r2SCAN+U+rVV10 predicts that lithiophorite (LiMn3Al2O6(OH)6) has a unit cell volume (Z = 2) of 414.7 Å³.